Simulation summary

| Crystal | Space group | Method | Unit cell volume [Å³] | Number of formula units Z |
|---|---|---|---|---|
| tetragonal cadmium ruthenium oxide CdRu2O4 | I4_1/amd | DFT-r2SCAN | 330.1 | 4 |